DFT results

ordered Cs0.75Rb0.25Cl (I4/mmm, tetragonal); DFT (PBE); unit cell volume (16 atoms) 575.9 Å³
Sn2Ge3Si3 (Cmm2); PET-MAD-S 1.6 (machine-learned potential); unit cell volume (16 atoms) 393.2 Å³
Ca4FeAl5Si6O24(OH)2 (Pm, monoclinic); r²SCAN+U; unit cell volume (Z = 1) 457.2 Å³
PNO5 (P212121, orthorhombic); r²SCAN+rVV10; unit cell volume (Z = 8) 686.0 Å³
InGaAl2B2Sb6 (P1, triclinic); SevenNet-0 (machine-learned potential); unit cell volume 313.6 Å³; number of atoms in the cell 12
BaSrTa2O6 (P4/mmm, tetragonal); DFT (r2SCAN); unit cell volume 134.0 Å³; number of formula units Z 1; volume per atom 13.40 Å³
In2AlP2As (I-4m2); DFT (PBEsol); unit cell volume (12 atoms) 293.2 Å³
Nb3MoRu2 (P4/mmm); revTPSS; unit cell volume 95.39 Å³; number of atoms in the cell 6